DFT results

We ran PET-OMat-S (machine-learned potential) on monoclinic InGa₂Al₃P₆ (Cm) and found that its volume of the conventional unit cell is 520.4 Å³ and its number of atoms in the cell is 24.